First-principles data

1. Ba2AuP (R3m): PBEsol min. optical phonon freq. at Γ (imag. as negative) 54.02 1/cm
2. Pd₄Y₃LaO₁₀ (Pm), -2.4% equibiaxial strain in (001): PBEsol min. optical phonon freq. at Γ (imag. as negative) 95.17 1/cm, mean electronic dielectric constant ε∞ 7.362, long-wavelength refractive index n∞ averaged over polarisation directions 2.713